{"compound": "In3Ga3N4As2", "space_group": "P3m1", "method": "PET-MAD-S 1.6+D3(BJ) (machine-learned potential)", "unit cell volume [Å³]": 199.2, "number of formula units Z": 1, "volume per atom [Å³]": 16.60}
{"compound": "tetragonal AgAu3Pd20", "space_group": "I4/mmm, #139", "method": "EAM (force field)", "unit cell volume (Z = 2) [Å³]": 723.7}
{"compound": "trigonal CHfW", "space_group": "P31m, #157", "method": "DFT-r2SCAN", "unit cell volume (Z = 3) [Å³]": 125.5}
{"compound": "trigonal AmLi4N4Zr", "space_group": "P-3m1, #164", "method": "DFT-r2SCAN", "unit cell volume [Å³]": 107.7, "number of atoms in the cell": 10}
{"compound": "KTiO(AsO4)", "space_group": "Pna21", "method": "BLYP", "unit cell volume (Z = 8) [Å³]": 999.0}
{"compound": "monoclinic HgTe", "space_group": "Cm, #8", "method": "Stillinger-Weber (force field)", "unit cell volume (12 atoms) [Å³]": 404.4}
{"compound": "trigonal Co4Si2SnTi3", "space_group": "P3m1, #156", "method": "DFT-r2SCAN", "unit cell volume (Z = 1) [Å³]": 138.1}
{"compound": "hcp Hf", "method": "DFT-PBEsol", "unit cell volume [Å³]": 43.29, "number of atoms in the cell": 2}
{"compound": "MgNiBr4", "space_group": "R-3m", "method": "r²SCAN+rVV10", "unit cell volume (hexagonal axes) [Å³]": 446.9, "number of atoms in the cell": 18}
{"compound": "orthorhombic Al2InP2Sb", "space_group": "Imm2, #44", "method": "DFT-r2SCAN", "unit cell volume [Å³]": 298.0, "number of atoms in the cell": 12}
{"compound": "tetragonal Nb2NiO6", "space_group": "P4_2/mnm, #136", "method": "r²SCAN+U", "unit cell volume (Z = 2) [Å³]": 203.8}
{"compound": "monoclinic Al6As5P", "space_group": "Cm, #8", "method": "DFT-PBEsol", "unit cell volume (24 atoms) [Å³]": 539.6}
{"compound": "cubic GeNi", "space_group": "P2_13, #198", "method": "DFT-r2SCAN", "unit cell volume (8 atoms) [Å³]": 102.0, "volume per atom [Å³]": 12.74}
{"compound": "FePt4Pd4", "space_group": "I4/mmm", "method": "DFT-r2SCAN", "unit cell volume [Å³]": 267.5, "number of formula units Z": 2}
{"compound": "tetragonal CoIn8La2", "space_group": "P4/mmm, #123", "method": "DFT-PBEsol", "unit cell volume (11 atoms) [Å³]": 262.4}
{"compound": "hexagonal Ag2BaZn3", "space_group": "P6/mmm, #191", "method": "DFT-r2SCAN", "unit cell volume [Å³]": 126.4, "number of formula units Z": 1}
{"compound": "orthorhombic LuNiSi3", "space_group": "Cmmm, #65", "method": "OFR2", "unit cell volume [Å³]": 310.2, "number of formula units Z": 4}
{"compound": "NaCl-type BaS", "method": "DFT-r2SCAN", "unit cell volume [Å³]": 265.2, "number of formula units Z": 4, "volume per atom [Å³]": 33.15}
{"compound": "Hf2MnFe3", "space_group": "R-3m", "method": "DFT-PBEsol", "unit cell volume (hexagonal axes) [Å³]": 243.5, "number of atoms in the cell": 18}
{"compound": "rhombohedral Ga5In2P6Sb", "space_group": "R3m, #160", "method": "DFT-PBEsol", "unit cell volume (hexagonal axes) [Å³]": 953.5, "number of formula units Z": 3}
{"compound": "orthorhombic N4Sc3Ta", "space_group": "Cmmm, #65", "method": "DFT-r2SCAN", "unit cell volume [Å³]": 176.3, "number of formula units Z": 2, "volume per atom [Å³]": 11.02}
{"compound": "orthorhombic CuGaS3Zn", "space_group": "C222, #21", "method": "DFT-r2SCAN", "unit cell volume [Å³]": 453.6, "number of formula units Z": 4, "volume per atom [Å³]": 18.90}
{"compound": "MgCd2Zn3Se6", "space_group": "P3m1", "method": "PBEsol+D3(BJ)", "unit cell volume [Å³]": 288.5, "number of atoms in the cell": 12}
{"compound": "Y2Ni4In3", "space_group": "P-3m1", "method": "DFT-r2SCAN", "unit cell volume (Z = 1) [Å³]": 160.0, "volume per atom [Å³]": 17.78}